PdZn2In (space group P6_3/mmc) / DFT (r2SCAN) / unit cell volume (Z = 2) 137.9 Å³
Ru3Al5 (space group P2/m) / vdW-DF2 / unit cell volume 136.9 Å³ / number of formula units Z 1 / volume per atom 17.11 Å³
aragonite-type EuCO3 / DFT (r2SCAN) / unit cell volume 255.8 Å³ / number of formula units Z 4
Y2ScO3Br3 (space group C2/m) / DFT (r2SCAN) / unit cell volume 736.6 Å³ / number of atoms in the cell 36 / volume per atom 20.46 Å³